| formula | symmetry | theory | cell volume (18 atoms) [Å³] |
|---|---|---|---|
| Tl2Cu2HfS4 | C2/m | DFT (r2SCAN) | 379.8 |